Computed values

formula	symmetry	method	result
Ta₂MoTe₆	C2/m, #12	r2SCAN+rVV10	energy of exfoliation 22.5 meV/Å²; E_exfoliation 86 meV/atom; exfoliation energy from a more stable stacking 23.1 meV/Å²; N(E_F) of the monolayer 0.29 per eV per atom; single-layer band overlap 0.23 eV
PtSeO₃	C2/m, #12	r2SCAN+rVV10	energy of exfoliation 26.1 meV/Å²; E_exfoliation 62 meV/atom; ionization potential (IP) of the isolated layer 4.01 eV; electron affinity (EA) of a single layer 3.55 eV